DFT results

Task: estimate the r2SCAN meta-GGA result for Ni₇In₃ intermetallic [C2/m].
Answer: g(EF) 0.49 per eV per atom